Calculated properties

r²SCAN run on Ta2Rh5Ge in Pbam finished: E_hull = 13 meV atom⁻¹, cohesive energy = 6.49 eV atom⁻¹, Fermi-level density of states = 0.66 per eV per atom, band value of the electronic specific heat coefficient = 12.40 mJ/(mol K²), ρ = 13.48 g/cm³, SOC-corrected formation energy = -0.622 eV atom⁻¹
r²SCAN run on Ca4MnTa3N8 in R-3m finished: E_hull = 40 meV atom⁻¹, cohesive energy = 5.94 eV atom⁻¹, Fermi-level density of states = 0.25 per eV per atom, band value of the electronic specific heat coefficient = 9.4 mJ/(mol K²), ρ = 7.45 g/cm³, SOC-corrected formation energy = -1.323 eV atom⁻¹